DFT results

Q: What does DFT (r2SCAN) give for Na5Sc3Se4 (space group P-3m1)?
A: The shear modulus is 10 GPa and the Young's modulus is 26 GPa.

Task: estimate the MACE-MPA-0 (machine-learned potential) result for BaCrPO6 (space group P312) (on the lattice of BaMoPO6).
Answer: C11 35.83 GPa, C12 165.1 GPa, C13 37.73 GPa, C33 112.7 GPa and C44 20.08 GPa

Q: What does HSE06 with spin–orbit coupling give for ordered GeSe0.5S0.5 (space group Pmc21)?
A: The intrinsic σ/τ at 900 K is 0.0013 ×10¹⁸ per Ω m s.

Task: estimate the DFT (r2SCAN) result for Zn3Al2Te6 (space group R3).
Answer: lowest optical phonon frequency at Γ (imaginary shown as negative) 45.09 1/cm, orientationally averaged electronic relative permittivity ε_r,∞ 7.285, direction-averaged n(0) 2.699 and birefringence Δn (n_e − n_o) 0.040

Task: estimate the DFT (r2SCAN) result for SrIrIn4 (space group Pmma).
Answer: density of states at the Fermi energy including spin-orbit interaction 0.24 per eV per atom

Q: What does hybrid DFT (HSE06) give for BiIn2Se4 (space group Imma)?
A: The computed E_g is 0.00 eV.

Q: What does PET-MAD-S 1.6 (machine-learned potential) give for chalcopyrite-type ZnSnSb2 (+2.4% [110] uniaxial strain, lateral dimensions fixed)?
A: The ΔE vs. the undeformed cell is 4.146 meV/atom and the σ (uniaxial, tension positive) is 1.791 GPa.

Task: estimate the DFT (r2SCAN) result for CaRuIrSi2 (space group I-4m2).
Answer: Re ε_r at 633 nm wavelength 3.6 and imaginary part of the dielectric constant at a wavelength of 633 nm 18

Q: What does r²SCAN+U give for Li4Co3OF11 (space group P1)?
A: The VB effective density of states at 300 K is 9e+20 cm^-3, the splitting between the top valence band and the next same-spin band is 0.16 eV and the magnitude of the VBM offset between spin channels is 0.08 eV.

Task: estimate the DFT (r2SCAN) result for SrFeOS (space group P21/m).
Answer: max. atomic-sphere spin moment m_s 3.21 μ_B

Q: What does DFT (r2SCAN) give for YBiCu2O2S2 (space group P4mm)?
A: The effective mass of electrons in the (001) plane is 0.24 m₀ and the electron effective mass along c is 0.67 m₀.

Task: estimate the HSE06 with spin–orbit coupling result for holes in the valence band of Nb2Co2GaSb (space group I-42d).
Answer: maximum S²σ/τ at 300 K for abs(S) ≥ 100 μV/K 7.5 ×10¹⁰ W/(m K² s)